Computed values

With DFT (r2SCAN), we obtain for LaNi2Ga3 [P6/mmm] an interband part of Im ε(ω) at a photon energy of 3 eV of 9.5 and an interband part of Im ε(ω) at a photon energy of 5 eV of 9.7.
Calculations on NaLi2TlI4 [I-42m] with r2SCAN+rVV10 yield a conduction-band effective mass parallel to the ab plane of 1.2 m0 and a me* along c of 0.63 m0.
Calculations on CrPd5Au2 [I4/mmm] with DFT (r2SCAN) yield a 3d orbital population per Cr atom (occupied states) of 4.8, a centre of gravity of the occupied Cr 3d states with respect to the Fermi energy of -1.64 eV, a 4d orbital population per Pd atom (occupied states) of 9.4, a centre of gravity of the occupied Pd 4d states with respect to the Fermi energy of -2.40 eV, a 5d orbital population per Au atom (occupied states) of 9.7 and a centre of gravity of the occupied Au 5d states with respect to the Fermi energy of -4.28 eV.
With DFT (r2SCAN), we obtain for CrAlSi [Fdd2] a Cr 3d projected DOS at the Fermi level (states/eV per Cr atom) of 0.50, an Al 3p projected DOS at the Fermi level (states/eV per Al atom) of 0.041 and a Si 3p projected DOS at the Fermi level (states/eV per Si atom) of 0.049.
With DFT (PBEsol), we obtain for Ni3Sn2In [Cmcm] a calculated band gap of 0.0 eV.
Calculations on Te on Si's site in amorphous Si4O5N2 (mean over sites) with hybrid DFT (HSE06) (remark: this method missed its lab check in oxides; a learned potential made the glass; HSE06 spreads holes too much in silica; often inside a band) yield a vertical defect level above Ev, charge state 0 to +1 of -0.45 eV, an EC − Et, vertical transition 0 → +1 of 5.96 eV, a vertical defect level above Ev, charge state 0 to -1 of 5.43 eV and an EC − Et, vertical transition 0 → -1 of 0.03 eV.
With r2SCAN+U, we obtain for CsInNpF6 [P312] a net magnetic moment μ of 0.3 μ_B/atom.
Calculations on Fe2SnCl8 [C2/m] with r2SCAN+U+rVV10 yield an E above hull of 145 meV per atom, a theoretical density of 2.78 g/cm3 and a formation energy with SOC of -1.013 eV atom⁻¹.
With r2SCAN+rVV10 shifted to the HSE06 gap, we obtain for GeNF [Cmc21] a static index of refraction (electronic only) of 1.80, an ε∞ of 3.23, a RI at 589 nm of 1.82, a long-wavelength Δn of 0.182, a birefringence at 589 nm of 0.193 and an Abbe coefficient of 44.
Calculations on La2PdP2 [P63/mmc] with DFT (r2SCAN) yield an interband part of Im ε(ω) at a photon energy of 0.5 eV of 0.56, an interband part of Im ε(ω) at a photon energy of 0.75 eV of 0.15, an interband part of Im ε(ω) at a photon energy of 1 eV of 3.3, an interband part of Im ε(ω) at a photon energy of 1.25 eV of 14, an interband part of Im ε(ω) at a photon energy of 1.5 eV of 13 and an interband part of Im ε(ω) at a photon energy of 2 eV of 12.
With DFT (r2SCAN), we obtain for Ba3In2 [P43212] a 5p orbital population per Ba atom (occupied states) of 6.0, a centre of gravity of the occupied Ba 5p states with respect to the Fermi energy of -14.31 eV, a 5s orbital population per In atom (occupied states) of 1.5, a centre of gravity of the occupied In 5s states with respect to the Fermi energy of -4.94 eV, a 5p orbital population per In atom (occupied states) of 3.1 and a centre of gravity of the occupied In 5p states with respect to the Fermi energy of -0.95 eV.
With r2SCAN, against HSE06's band edges, we obtain for Na on Zn's site in α-Zn2V2O7 [C2/c] a position of the defect's donor level below E_CBM of 3.27 eV, an energy of the defect's acceptor level (E_VBM = 0) of 0.76 eV and a deepest defect level measured from the nearest band edge of 0.76 eV.
Calculations on Ag2VF8 [C2/m] with r2SCAN+rVV10 yield an Ag 4d projected DOS at the Fermi level (states/eV per Ag atom) of 0.41, a V 3d projected DOS at the Fermi level (states/eV per V atom) of 0.037 and a F 2p projected DOS at the Fermi level (states/eV per F atom) of 0.047.
With r2SCAN with HSE06 band edges, we obtain for the H interstitial (H_i) in Na2Ge3P3 [C2/m] (in the growth that favours it most) a formation energy E_f of the defect with charge +1 for a Fermi level at the top of the valence band of 0.32 eV and a formation energy E_f of the defect with charge -1 for a Fermi level at the top of the valence band of 3.03 eV.
With r2SCAN + SOC, we obtain for Cd4Al6MoO16 [I-43m] an Eg (r2SCAN+SOC) of 3.65 eV.
With DFT (r2SCAN), we obtain for LaPt7Sb2P2 [I4/mmm] a lightness (L*) of 79, an a* value of 4, a CIELAB b* of -1 and a C* (CIELAB color) of 4.
Calculations on CeRhH [Cmc21] with DFT (r2SCAN) yield a spontaneous magnetization of 0.18 T.
Calculations on PuBr2Cl5 [C2/m] with hybrid DFT (HSE06) yield a calculated band gap of 1.1 eV.
With rVV10, we obtain for a 2D sheet of VTeSe4 [C2/m] (1 layer) a cleavage energy of 0.4 J m⁻².
With PBE+D3, we obtain for scheelite-type BaMoO4 an aggregate shear modulus of 24.9 GPa, an E_iso of 65.8 GPa, an effective isotropic Poisson ratio of 0.318, a C11 of 93.3 GPa, a C12 of 52.6 GPa and a C13 of 42.8 GPa.
With rVV10, we obtain for a 2D sheet of B2S2O9 [C2] (1 layer) a cleavage energy of 0.3 J m⁻².
With DFT (r2SCAN), we obtain for Zn2GeAs4 [Pnma] a conduction-band effective mass of 0.28 m0.
With DFT (r2SCAN), we obtain for Sc2MgPd5 [Pbam] a reflectivity at 450 nm of 57 %, a reflectivity at 550 nm of 59 %, a reflectivity at 633 nm of 57 % and a reflectivity at 650 nm of 57 %.
With r2SCAN shifted to the HSE06 gap, we obtain for K4V2O3(SO4)4 [P-1] a principal refractive index at 589 nm (38° from b) of 1.69, a principal refractive index at 589 nm (35° from a) of 1.73 and a principal refractive index at 589 nm (axis inclined 54° to c) of 1.74.